Computed values

Within PET-OMat-S (machine-learned potential), Co$_{2}$NiSiGe (space group P$\bar{6}$m2) is found to have a cell volume (Z = 1) of 61.96 Å³ and a volume per atom of 12.39 Å³.
ScZnTlSe$_{3}$ (space group R3m) was studied in DFT-r2SCAN, where its cell volume (hexagonal axes, Z = 3) equals 453.6 Å³ and its volume per atom equals 25.20 Å³.
PtPd$_{5}$GeSi$_{2}$ (space group Amm2) was studied in PET-OMat-S (machine-learned potential), where its cell volume equals 269.2 Å³, its number of atoms in the cell equals 18 and its volume per atom equals 14.96 Å³.
Within OFR2, Sc6O5 (space group C2/m) is found to have a cell volume (Z = 2) of 263.4 Å³.
Al$_{4}$P$_{2}$AsSb (space group Pmm2) was studied in DFT-r2SCAN, where its cell volume equals 184.7 Å³ and its number of atoms in the cell equals 8.
Within PBEsol+D3, Au$_{3}$Rb$_{2}$CsSb$_{2}$ (space group R$\bar{3}$m) is found to have a cell volume (hexagonal axes) of 734.3 Å³, a number of formula units Z of 3 and a volume per atom of 30.59 Å³.
Within r²SCAN+SOC, Zr2WC2 (space group P4/mbm) is found to have a cell volume (10 atoms) of 129.9 Å³ and a volume per atom of 12.99 Å³.
Within DFT-PBEsol, Cd$_{3}$MgS$_{2}$Se$_{2}$ (space group Amm2) is found to have a cell volume of 414.5 Å³ and a number of atoms in the cell of 16.
GdPb3 (space group Pm-3m) was studied in DFT-r2SCAN, where its cell volume equals 115.2 Å³ and its number of formula units Z equals 1.
Within PET-OMAD-S (machine-learned potential), bismuth tantalate (BiTaO$_{4}$) (space group Cm) is found to have a cell volume of 181.6 Å³ and a number of atoms in the cell of 12.
hafnium trisulfide (HfS$_{3}$) (space group P2$_{1}$/m) was studied in HSE06+D3, where its cell volume (8 atoms) equals 156.4 Å³.
AuNi$_{4}$Zr (space group F$\bar{4}$3m) was studied in PET-OMat-S (machine-learned potential), where its cell volume equals 318.0 Å³ and its number of formula units Z equals 4.
Within DFT-r2SCAN, NbTa$_{3}$C$_{4}$ (space group C2/m) is found to have a cell volume of 178.8 Å³ and a number of formula units Z of 2.
ZrTiS$_{4}$ (space group P3m1) was studied in PBE+D3(BJ), where its cell volume equals 122.2 Å³ and its number of formula units Z equals 1.
Within DFT-PBEsol, RhTa (space group P4/mmm) is found to have a cell volume of 30.74 Å³ and a number of formula units Z of 1.
Fe$_{3}$Ta (space group Fm$\bar{3}$m) was studied in DFT-PBEsol, where its cell volume (16 atoms) equals 196.8 Å³.
Fe$_{5}$Si (space group P$\bar{3}$m1) was studied in DFT-r2SCAN, where its cell volume (Z = 1) equals 68.76 Å³.
Hg3ZnSe4 (space group I-42m) was studied in r²SCAN+rVV10, where its cell volume equals 434.6 Å³, its number of atoms in the cell equals 16 and its volume per atom equals 27.16 Å³.
lithium thiophosphate (Li$_{3}$PS$_{4}$) (space group I$\bar{4}$3m) was studied in PET-MAD-S 1.6+D3(BJ) (machine-learned potential), where its cell volume equals 273.3 Å³ and its number of atoms in the cell equals 16.
ZnNa$_{2}$SiSe$_{4}$ (space group I$\bar{4}$2m) was studied in DFT-PBEsol, where its cell volume (16 atoms) equals 351.8 Å³.
Within DFT-r2SCAN, Cs6Pt5 (space group R-3) is found to have a cell volume (hexagonal axes) of 1138 Å³ and a number of formula units Z of 3.
Co$_{4}$MoTi (space group R$\bar{3}$m) was studied in MACE-MPA-0 (machine-learned potential), where its cell volume (hexagonal axes, Z = 6) equals 445.5 Å³.
MnSmSi (space group P4/nmm) was studied in DFT-PBEsol, where its cell volume (6 atoms) equals 110.3 Å³.
Li5MnO3 (space group P21/m) was studied in DFT-PBE, where its cell volume equals 167.2 Å³, its number of formula units Z equals 2 and its volume per atom equals 9.290 Å³.
Within CHGNet 0.3.0 (machine-learned potential), LaTaO4 (space group R-3m) is found to have a cell volume (hexagonal axes) of 228.1 Å³ and a number of atoms in the cell of 18.
SnPd$_{3}$La$_{4}$ (space group Pmm2) was studied in DFT-r2SCAN, where its cell volume equals 219.5 Å³, its number of formula units Z equals 1 and its volume per atom equals 27.44 Å³.
Ta$_{2}$HfN (space group P4/nmm) was studied in PET-OMAD-S (machine-learned potential), where its cell volume (Z = 2) equals 118.0 Å³.
Within DFT-r2SCAN, NbSiO4 (space group P2) is found to have a cell volume of 311.3 Å³ and a number of formula units Z of 3.
Within r²SCAN+SOC, Nb$_{2}$BSb (space group P6$_{3}$/mmc) is found to have a cell volume (Z = 2) of 132.0 Å³ and a volume per atom of 16.50 Å³.
Within PET-OMAD-S (machine-learned potential), Rb$_{3}$CsCl$_{2}$Br$_{2}$ (space group I4/mmm) is found to have a cell volume of 628.7 Å³ and a number of formula units Z of 2.
GaAlO3 (space group R32) was studied in SevenNet-0 (machine-learned potential), where its cell volume (hexagonal axes) equals 282.3 Å³ and its number of formula units Z equals 6.
Within PET-OMAD-S (machine-learned potential), In$_{2}$AsSb (space group Pmm2) is found to have a cell volume of 375.5 Å³ and a number of atoms in the cell of 12.